Calculations on La2PdCu3P4 (P-4m2) with r²SCAN yield an interband ε_2 averaged over 800–2500 nm of 20.
Calculations on Hg2TeI (#46) with r2SCAN+rVV10 yield an interband ε_2 averaged over 800–2500 nm of 1.0.
With r²SCAN, we obtain for Ca4In3Si (Pmm2) an interband ε_2 averaged over 800–2500 nm of 11.
With r²SCAN, we obtain for Ti2Ru3Ga (P-3m1) an interband ε_2 averaged over 800–2500 nm of 19.